We ran DFT (r2SCAN) on orthorhombic Au2 Sc7 Te2 in Imm2, No. 44 and found that its elastic constant (C11) is 115 GPa, its elastic constant (C12) is 64.8 GPa, its elastic constant (C13) is 58.2 GPa, its elastic constant (C22) is 132 GPa, its elastic constant (C23) is 53.6 GPa and its elastic constant (C33) is 115 GPa.
When monoclinic Al3 Ca3 Pt1 in C2/m, No. 12 is calculated with DFT (r2SCAN), the mean Bader basin volume (Ca) is 15.8 Å³, the mean Bader basin volume (Pt) is 40.3 Å³ and the mean Bader basin volume (Al) is 28.7 Å³.
When tetragonal As5 Cu4 U2 in I4/mmm, No. 139 is calculated with DFT (r2SCAN), the mean Bader basin volume (U) is 20.3 Å³, the mean Bader basin volume (Cu) is 12.8 Å³ and the mean Bader basin volume (As) is 21.0 Å³.
When orthorhombic Er2 O4 S1 Si1 in Cmce, No. 64 is calculated with DFT (r2SCAN), the bulk over shear modulus is 1.87, the longitudinal sound speed is 5.74 km/s, the transverse sound speed is 3.21 km/s, the mean sound speed is 3.57 km/s, the Debye temperature is 442 K and the minimum lattice thermal conductivity is 1.2 W/(m K).
We ran DFT (r2SCAN) on tetragonal Fe4 Zn5 in I4/mmm, No. 139 and found that its formation energy is -0.01 eV per atom.
We ran N12 on the point defect Al_Pt in Cu3Au-type Pt3Sn (on 1 of 24 sublattice sites) and found that its substitution energy is -0.42 eV.
We ran r2SCAN+rVV10 on rhombohedral Al1 Se1 Si1 in R-3m, No. 166 (evaluated at temperature T = 300 K) and found that its lattice thermal conductivity is 27 W/(m K), its isotopically pure lattice thermal conductivity is 30 W/(m K), its lattice thermal conductivity in 100 nm grains is 12 W/(m K), its lattice thermal diffusivity is 18 mm²/s, its isochoric heat capacity is 1.52 MJ/(m³ K) and its heat capacity weighted anharmonic linewidth percent of frequency is 0.45.
We ran r2SCAN + spin-orbit coupling on hexagonal As1 Cr1 Pd1 in P-62m, No. 189 and found that its magnetic anisotropy constant is 0.27 MJ/m³, its magnetic anisotropy energy is 0.079 meV per magnetic atom, its magnetic anisotropy field is 0.86 T, its magnetic hardness parameter is 0.74, its bound on the energy product is 125 kJ/m³ and its spin magnetisation is 0.79 T.
We ran r2SCAN+U on monoclinic Ca1 Np1 O4 in C2/m, No. 12 and found that its net magnetic moment is 0.17 μB per atom.
When monoclinic Ba2 Cu2 S1 Se1 Te1 in Cm, No. 8 (under biaxial strain of +2% in the (001) plane, other dimensions fixed) is calculated with PET-MAD-S 1.6 (machine-learned potential), the lowest optical phonon at the zone centre (negative if imaginary) is 42.96 cm⁻¹.
We ran HSE06 + spin-orbit coupling on hole carriers in monoclinic B1 H6 K1 N2 in P21, No. 4 (remark: The holes are so heavy that they may hop rather than move in bands, which the calculation assumes) and found that its Seebeck coefficient at 300 K (doping 1e+18 per cm³) is 771 μV/K, its Seebeck coefficient at 300 K (doping 1e+19 per cm³) is 573 μV/K, its Seebeck coefficient at 300 K (doping 1e+20 per cm³) is 376 μV/K and its Seebeck coefficient at 300 K (doping 1e+21 per cm³) is 184 μV/K.
We ran DFT (r2SCAN) on tetragonal Pd40 Sn8 Ta1 Y7 in I4/mmm, No. 139 and found that its net magnetic moment is 0.00 μB per atom.
We ran hybrid DFT (HSE06) on tetragonal Cu2 Ge1 Sn1 Te4 in I-42m, No. 121 and found that its lowest optical phonon at the zone centre (negative if imaginary) is 26.53 cm⁻¹.
We ran DFT (r2SCAN) on rhombohedral Co3 La1 Si7 in R-3c, No. 167 and found that its absorption of a small sphere in water (400 to 700 nm) is 7.4 μm²/μm³ and its absorption of a small sphere in water (700 to 1350 nm) is 2.9 μm²/μm³.
When tetragonal Ca1 Pd4 Sn6 in I-42m, No. 121 is calculated with DFT (r2SCAN), the interband ε2 (0.5 eV) is 99, the interband ε2 (0.75 eV) is 67, the interband ε2 (1 eV) is 25, the interband ε2 (1.25 eV) is 18, the interband ε2 (1.5 eV) is 23 and the interband ε2 (2 eV) is 18.
We ran Boltzmann equation in r2SCAN on trigonal Ge1 O8 Si3 in P3221, No. 154 and found that its share of the lattice thermal conductivity that is tunnelling between modes at 300 K by the Boltzmann equation in r2SCAN is 14.25 %, its ratio of the best direction's lattice thermal conductivity to the worst's at 300 K by the Boltzmann equation in r2SCAN is 2.25, its lattice thermal conductivity in its worst direction at 300 K by the Boltzmann equation in r2SCAN is 3.08 W/(m K), its mean width of the phonons, as a share of their frequency, at 300 K by the Boltzmann equation in r2SCAN is 1.71 % and its mean lattice thermal conductivity in r2SCAN at 300 K is 4.36 W/(m K).